Simulation summary

trigonal Al₂Cu₄Ti₃ in P-3m1, trigonal / PBEsol+DMFT / largest lasting moment of a d shell in the paramagnet: 0.474 μB / largest instantaneous moment of a d shell: 1.704 μB / mass enhancement of the quasiparticles: 1.423
Ba2CuP2O8 in C2/m, (001) surface, 6.6 Å film / PBEsol+DMFT (remark: not the ground state) / largest lasting moment of a d shell in the paramagnet: 0.859 μB / largest instantaneous moment of a d shell: 0.939 μB
tetragonal B₂Co₂LaLu₂O₃ in I4/mmm, tetragonal, in the LaY₂Co₂B₂O₃ lattice / PBEsol+DMFT / largest lasting moment of a d shell in the paramagnet: 0.059 μB / largest instantaneous moment of a d shell: 1.344 μB / mass enhancement of the quasiparticles: 1.099
tetragonal AuS₂Tl in P4/mbm, tetragonal, substitutional Ni impurity at the Au site, sublattice concentration 1/8 / PBEsol+DMFT / largest lasting moment of a d shell in the paramagnet: 0.028 μB / largest instantaneous moment of a d shell: 0.848 μB
monoclinic FeTe₃ in P2₁/m, monoclinic, in the TiTe₃ lattice / PBEsol+DMFT / largest lasting moment of a d shell in the paramagnet: 0.797 μB / largest instantaneous moment of a d shell: 1.874 μB / mass enhancement of the quasiparticles: 1.688
trigonal CaO₆Ru₂ in P-31m, trigonal / PBEsol+DMFT / largest lasting moment of a d shell in the paramagnet: 0.879 μB / largest instantaneous moment of a d shell: 1.891 μB
tetragonal GaNi₆Zr in P4/mmm, tetragonal / PBEsol+DMFT / largest lasting moment of a d shell in the paramagnet: 0.091 μB / largest instantaneous moment of a d shell: 1.007 μB / mass enhancement of the quasiparticles: 1.494
hexagonal Hg₂MoN₄W in P-6m2, hexagonal / PBEsol+DMFT / largest lasting moment of a d shell in the paramagnet: 0.061 μB / largest instantaneous moment of a d shell: 1.672 μB / mass enhancement of the quasiparticles: 1.029
monoclinic CoNi₈Pd₃ in C2/m, monoclinic / PBEsol+DMFT / largest lasting moment of a d shell in the paramagnet: 1.782 μB / largest instantaneous moment of a d shell: 1.950 μB
tetragonal MnN (manganese mononitride) in I4/mmm, tetragonal, (001)-plane biaxial strain: +2% / PBEsol+DMFT / largest lasting moment of a d shell in the paramagnet: 3.533 μB / largest instantaneous moment of a d shell: 3.738 μB
orthorhombic As₂TiV in Pmc2₁, orthorhombic, in the VCrAs₂ lattice / PBEsol+DMFT / largest lasting moment of a d shell in the paramagnet: 0.453 μB / largest instantaneous moment of a d shell: 1.922 μB / mass enhancement of the quasiparticles: 1.393
cubic CoMn in Pm-3m, cubic, (110)-plane biaxial strain: +1.2% / PBEsol+DMFT / largest lasting moment of a d shell in the paramagnet: 3.276 μB / largest instantaneous moment of a d shell: 3.498 μB
tetragonal Co₂Ga₅Hf in I4/mmm, tetragonal / PBEsol+DMFT / largest lasting moment of a d shell in the paramagnet: 0.198 μB / largest instantaneous moment of a d shell: 1.369 μB / mass enhancement of the quasiparticles: 1.335
FeRuZn6 in Cmcm, +1.5% shear strain between [010] and [001] / PBEsol+DMFT / largest lasting moment of a d shell in the paramagnet: 1.846 μB / largest instantaneous moment of a d shell: 2.152 μB
hexagonal As₂FeNb₆ in P-62m, hexagonal, (10-10) facet, 6.1 Å thick film / PBEsol+DMFT / largest lasting moment of a d shell in the paramagnet: 0.216 μB / largest instantaneous moment of a d shell: 1.784 μB / mass enhancement of the quasiparticles: 1.189
hexagonal CaPPd in P6₃/mmc, hexagonal, (10-10)-plane biaxial strain: -2% / PBEsol+DMFT / largest lasting moment of a d shell in the paramagnet: 0.022 μB / largest instantaneous moment of a d shell: 0.682 μB / mass enhancement of the quasiparticles: 1.018
PtNiS4 in P2/m, sheet, 1 layer / PBEsol+DMFT / largest lasting moment of a d shell in the paramagnet: 0.018 μB / largest instantaneous moment of a d shell: 1.104 μB
orthorhombic AsFeIrLaP in C222, orthorhombic / PBEsol+DMFT / largest lasting moment of a d shell in the paramagnet: 0.290 μB / largest instantaneous moment of a d shell: 1.739 μB / mass enhancement of the quasiparticles: 1.208
CrSn in P212121 / PBEsol+DMFT / largest lasting moment of a d shell in the paramagnet: 3.925 μB / largest instantaneous moment of a d shell: 4.082 μB
trigonal Ag₃Co₂Ni in P3m1, trigonal / PBEsol+DMFT / largest lasting moment of a d shell in the paramagnet: 1.566 μB / largest instantaneous moment of a d shell: 1.845 μB
monoclinic FeNi₂Te₄ in C2/m, monoclinic / PBEsol+DMFT / largest lasting moment of a d shell in the paramagnet: 0.704 μB / largest instantaneous moment of a d shell: 1.815 μB / mass enhancement of the quasiparticles: 1.516
tetragonal Ag₃Co₃CuIr in P-4m2, tetragonal / PBEsol+DMFT / largest lasting moment of a d shell in the paramagnet: 1.732 μB / largest instantaneous moment of a d shell: 1.909 μB
tetragonal Co₂Ni₂Pt in I4/mmm, tetragonal / PBEsol+DMFT / largest lasting moment of a d shell in the paramagnet: 1.187 μB / largest instantaneous moment of a d shell: 1.750 μB / mass enhancement of the quasiparticles: 2.868
cubic Cr₃Si (trichromium silicide) in Pm-3n, cubic, (111)-plane biaxial strain: -2% / PBEsol+DMFT / largest lasting moment of a d shell in the paramagnet: 0.124 μB / largest instantaneous moment of a d shell: 1.903 μB / mass enhancement of the quasiparticles: 1.226